We ran r²SCAN on the (100) facet of Ga2Ge2O7 in P21/c (outermost layer O, subsurface Ga) and found that its out-of-plane displacement of outer oxygen atoms (positive away from the slab centre) is 0.14 Å.
We ran r²SCAN on Pd6PtBi2 in C2/m and found that its spectral reflectance R(λ) at 450 nm is 55 %, its spectral reflectance R(λ) at 550 nm is 59 %, its spectral reflectance R(λ) at 633 nm is 61 % and its spectral reflectance R(λ) at 650 nm is 62 %.
When Ge vacancy in β-Ge3N4 in P63/m (in equilibrium with the phases into which the crystal would decompose) is calculated with r2SCAN with HSE06 band edges, the charge-state 0 formation energy (EF at the VB maximum) is 6.42 eV, the charge-state -1 formation energy (EF at the VB maximum) is 9.05 eV, the charge-state -3 formation energy (EF at the VB maximum) is 14.47 eV and the charge-state -4 formation energy (EF at the VB maximum) is 17.37 eV.
When a missing O atom (v_O) in cristobalite-type boron arsenate (under the most favorable growth conditions for the defect) is calculated with r2SCAN with HSE06 band edges (remark: further charges may be stable), the defect formation energy at mid-gap is 1.25 eV.
When BaCaRh2O8 in C2 is calculated with r²SCAN, the mean distance between the rhodium site and the 6 closest atoms is 1.943 Å.
When PtSi64 in R-3m is calculated with r²SCAN, the number of 5d electrons per platinum atom in filled states is 9.1, the occupied Pt 5d band centre relative to the VBM is -4.19 eV, the number of 3p electrons per silicon atom in filled states is 2.8 and the occupied Si 3p band centre relative to the VBM is -3.89 eV.
We ran HSE06 on Mn16GaGe in C2/m and found that its density of states N(E) averaged over approximately EF ± 0.4 eV is 0.554 states/eV per atom.
We ran r²SCAN on BaNbO2(AsO4) in P21/c and found that its energy above the convex hull is 0.0 meV per atom, its cohesive energy is 5.68 eV atom⁻¹ and its crystal density is 4.74 g cm⁻³.
When the (100) facet of Fe4AgAl5 in P4/mmm (outermost layer 5 Al, subsurface Fe4Ag) is calculated with r²SCAN, the vacuum work function is 3.50 eV.
We ran HSE06 on RbAuO in I4/mmm and found that its theoretical energy gap is 2.73 eV.
We ran HSE06 on Os2NBr8 in P-1 and found that its max. abs. magnetic moment per Os atom (within atomic spheres) is 0.44 μ_B, its max. abs. magnetic moment per Br atom (within atomic spheres) is 0.15 μ_B and its max. abs. magnetic moment per N atom (within atomic spheres) is 0.15 μ_B.
We ran r²SCAN on BaYNi10 in Pmmm and found that its dNN(Ni–Ni) is 2.38 Å, its shortest Y–Ni distance is 2.78 Å and its shortest Ba–Ni distance is 2.94 Å.
When GdCuOSe in P4/nmm is calculated with r²SCAN, the 1D u_rms(Gd) at 298 K is 0.079 Å, the 1D u_rms(Cu) at 298 K is 0.146 Å, the 1D u_rms(O) at 298 K is 0.082 Å and the 1D u_rms(Se) at 298 K is 0.100 Å.
When Cu9Ta16O48 in Fmmm is calculated with r²SCAN, the net spin moment μS from a spin-orbit calculation is 6.98 μB per formula unit.
We ran r²SCAN on TiPo in P63/mmc and found that its theoretical energy gap is 0.00 eV.
When CaMg2Ti2O7 in Cmc21 is calculated with r²SCAN, the second-order elastic constant C44 is 93.4 GPa, the second-order elastic constant C55 is 105 GPa and the second-order elastic constant C66 is 111 GPa.